Simulation summary

When Ni2CuGa intermetallic (I4/mmm, no. 139) (nonmagnetic calculation) is calculated with r²SCAN, the formation energy is -0.26 eV/atom.
We ran r2SCAN+rVV10 on Te15Br2Cl2 (C2, no. 5) and found that its formation energy is -0.12 eV/atom.
When Ca2Ir2Hg intermetallic (Immm, no. 71) is calculated with r²SCAN, the formation energy is -0.42 eV/atom.
We ran r2SCAN+U on manganese(III) oxide (Cc, no. 9) and found that its formation energy is -1.96 eV/atom. In the lab, Mn2O3 (phase not stated) shows a formation enthalpy of -959 kJ/mol (298 K).
We ran r²SCAN on Na2Au3Sn intermetallic (R-3m, no. 166) and found that its formation energy is -0.35 eV/atom.
When chromium cobalt boride (CrCoB8) (P2/m, no. 10) (nonmagnetic calculation) is calculated with r²SCAN, the formation energy is -0.15 eV/atom.
We ran r²SCAN on yttrium zinc silicide (Y2Zn3Si) (P3m1, no. 156) and found that its formation energy is -0.55 eV/atom.
We ran r2SCAN+U+rVV10 on CrFeO4Br (Imm2, no. 44) and found that its formation energy is -1.35 eV/atom.
When Ca3Ru(CN)4 (R3m) is calculated with r2SCAN+rVV10, the formation energy is -0.58 eV/atom.
When yttrium platinum telluride (Y5PtTe4) (C2/m, no. 12) is calculated with r2SCAN+rVV10, the formation energy is -1.55 eV/atom.
When gallium zirconium selenide (GaZrSe) (I4/mmm, no. 139) is calculated with r2SCAN+rVV10, the formation energy is -1.10 eV/atom.
When In4N2SbAs (Pmm2) (2 + 2 superlattice) is calculated with MACE-MPA-0 (machine-learned potential), the formation energy is 0.13 eV/atom.